First-principles data

BiW₂O₂Cl₈ (P1̄) by r2SCAN+U+rVV10 => energy above the hull (EAH) 22 meV/atom, crystallographic density D_x 4.65 g/cc
C₂H₈NO₆P (P2₁/c) by r2SCAN+rVV10 => energy above the hull (EAH) 79 meV/atom, crystal binding energy relative to isolated atoms 4.39 eV per atom, crystallographic density D_x 1.77 g/cc
Ca₂Sn₃O₈ (C2/m) by DFT-r2SCAN => energy above the hull (EAH) 17 meV/atom, crystal binding energy relative to isolated atoms 5.16 eV per atom, crystallographic density D_x 5.20 g/cc, SOC-corrected formation energy -2.332 eV per atom
Ba2NpAmO6 (Fm-3m) by DFT-r2SCAN => energy above the hull (EAH) 40 meV/atom, crystal binding energy relative to isolated atoms 6.00 eV per atom, crystallographic density D_x 8.20 g/cc, SOC-corrected formation energy -3.243 eV per atom
BeSiAsP (I212121) by DFT-r2SCAN => energy above the hull (EAH) 8 meV/atom, crystal binding energy relative to isolated atoms 4.05 eV per atom, crystallographic density D_x 3.34 g/cc
low-temperature 2H-BaMnO₃ by r2SCAN+U => energy above the hull (EAH) 0.0 meV/atom, crystallographic density D_x 5.79 g/cc [experimental value: BaMnO3 (β, hexagonal, P63/mmc): density = 6.11 g/cm³ (X-ray density)]
Fr₃GeS₃ (C2/m) by r2SCAN+rVV10 => energy above the hull (EAH) 0.0 meV/atom, crystallographic density D_x 5.48 g/cc, SOC-corrected formation energy -1.195 eV per atom
U₂SnS₆ (C2/m) by r2SCAN+rVV10 => energy above the hull (EAH) 152 meV/atom, crystal binding energy relative to isolated atoms 4.99 eV per atom, crystallographic density D_x 4.99 g/cc, SOC-corrected formation energy -1.239 eV per atom
GaSbF₆ (C2/m) by DFT-r2SCAN => energy above the hull (EAH) 98 meV/atom, crystal binding energy relative to isolated atoms 3.93 eV per atom, crystallographic density D_x 4.11 g/cc, SOC-corrected formation energy -2.586 eV per atom
Sr(N₃)F (P2₁/m) by DFT-r2SCAN => energy above the hull (EAH) 77 meV/atom, crystal binding energy relative to isolated atoms 4.81 eV per atom, crystallographic density D_x 3.42 g/cc
Ge2OBr2 (C2/m) by r2SCAN+rVV10 => energy above the hull (EAH) 112 meV/atom, crystal binding energy relative to isolated atoms 3.58 eV per atom, crystallographic density D_x 3.88 g/cc
NaSr₂ReN₄ (P2₁/m) by DFT-r2SCAN => energy above the hull (EAH) 0.0 meV/atom, crystal binding energy relative to isolated atoms 4.84 eV per atom, crystallographic density D_x 5.64 g/cc, SOC-corrected formation energy -0.916 eV per atom
AlCl₃ (R3̄) by r2SCAN+rVV10 => energy above the hull (EAH) 0.0 meV/atom, crystal binding energy relative to isolated atoms 3.78 eV per atom, crystallographic density D_x 2.51 g/cc [experimental value: AlCl3 (C2/m): cohesive energy = 1395.6 kJ/mol (298.15 K, enthalpy of atomisation at 298 K), density = 2.48 g/cm³ (298 K)]
Na₆HgTe₄ (Imm2) by r2SCAN+rVV10 => energy above the hull (EAH) 29 meV/atom, crystal binding energy relative to isolated atoms 2.50 eV per atom, crystallographic density D_x 4.30 g/cc, SOC-corrected formation energy -0.901 eV per atom
C17H15BrO2S (P-1) by r2SCAN+rVV10 => energy above the hull (EAH) 201 meV/atom, crystal binding energy relative to isolated atoms 4.99 eV per atom, crystallographic density D_x 1.70 g/cc
AuSe₄S₂Cl₂ (P1̄) by r2SCAN+rVV10 => energy above the hull (EAH) 67 meV/atom, crystal binding energy relative to isolated atoms 2.72 eV per atom, crystallographic density D_x 4.66 g/cc, SOC-corrected formation energy -0.121 eV per atom
CaEuH₂I₂ (P4mm) by r2SCAN+rVV10 => energy above the hull (EAH) 4 meV/atom, crystal binding energy relative to isolated atoms 3.35 eV per atom, crystallographic density D_x 5.13 g/cc, SOC-corrected formation energy -1.311 eV per atom
Ba₇CoV₆O₂₁Cl₄ (Cmcm) by r2SCAN+U => energy above the hull (EAH) 0.0 meV/atom, crystallographic density D_x 4.56 g/cc
Cs₂TcCl₅F (I4mm) by r2SCAN+rVV10 => energy above the hull (EAH) 22 meV/atom, crystal binding energy relative to isolated atoms 3.70 eV per atom, crystallographic density D_x 3.65 g/cc
Rb3KTh2Se6 (C2/m) by r2SCAN+rVV10 => energy above the hull (EAH) 30 meV/atom, crystal binding energy relative to isolated atoms 4.50 eV per atom, crystallographic density D_x 5.04 g/cc, SOC-corrected formation energy -1.804 eV per atom
BaLaAgS₃ (C2/m) by r2SCAN+rVV10 => energy above the hull (EAH) 37 meV/atom, crystal binding energy relative to isolated atoms 5.06 eV per atom, crystallographic density D_x 5.06 g/cc
LiVO₂F₂ (P2₁/c) by DFT-r2SCAN => energy above the hull (EAH) 12 meV/atom, crystal binding energy relative to isolated atoms 5.12 eV per atom, crystallographic density D_x 3.43 g/cc
Nd3EuO4Cl4 (Pmm2) by DFT-r2SCAN (remark: 4f levels left out) => energy above the hull (EAH) 3 meV/atom, crystallographic density D_x 5.94 g/cc, total magnetization excluding the 4f moments of neodymium 6 μB per formula unit
Cs₂Na₂CeS₄ (C2/m) by r2SCAN+rVV10 => energy above the hull (EAH) 35 meV/atom, crystal binding energy relative to isolated atoms 3.89 eV per atom, crystallographic density D_x 3.72 g/cc
YAlSe₃ (Pm) by r2SCAN+rVV10 => energy above the hull (EAH) 64 meV/atom, crystal binding energy relative to isolated atoms 4.77 eV per atom, crystallographic density D_x 3.78 g/cc
NH₄(C₂HO₄)(C₂H₂O₄)·2H₂O (P1̄) by r2SCAN+rVV10 => energy above the hull (EAH) 48 meV/atom, crystal binding energy relative to isolated atoms 4.47 eV per atom, crystallographic density D_x 1.78 g/cc
CdMnI₄ (C2/m) by r2SCAN+U+rVV10 => energy above the hull (EAH) 3 meV/atom, crystallographic density D_x 5.34 g/cc, SOC-corrected formation energy -0.760 eV per atom
EuCl3 (P21/m) by r2SCAN+rVV10 => energy above the hull (EAH) 31 meV/atom, crystal binding energy relative to isolated atoms 3.95 eV per atom, crystallographic density D_x 4.37 g/cc [experimental value: EuCl3 (hexagonal, P63/m): density = 4.41 g/cm³ (298 K, X-ray density)]
LaPO4 (I41/amd) by DFT-r2SCAN => energy above the hull (EAH) 42 meV/atom, crystal binding energy relative to isolated atoms 6.37 eV per atom, crystallographic density D_x 4.69 g/cc [experimental value: LaPO4 (monazite, P21/c): density = 5.08 g/cm³ (calculated from cell)]
CsBeInI₄ (P2₁/m) by r2SCAN+rVV10 => energy above the hull (EAH) 4 meV/atom, crystal binding energy relative to isolated atoms 2.84 eV per atom, crystallographic density D_x 4.65 g/cc, SOC-corrected formation energy -0.946 eV per atom
C₂₄H₁₆N₈O₁₂ (P1̄) by r2SCAN+rVV10 => energy above the hull (EAH) 454 meV/atom, crystal binding energy relative to isolated atoms 5.07 eV per atom, crystallographic density D_x 1.69 g/cc
MgNi2O4 (I41/a) by r2SCAN+U => energy above the hull (EAH) 33 meV/atom, crystallographic density D_x 4.92 g/cc